Calculated properties

monoclinic Na2CrOCl5 (Cm, No. 8); vdW-DF-cx; total magnetic moment per atom: 0.1 μ_B/atom
orthorhombic LiBa4BiTe3 (Pbcm, No. 57); r2SCAN+rVV10; total magnetic moment per atom: 0.0 μ_B/atom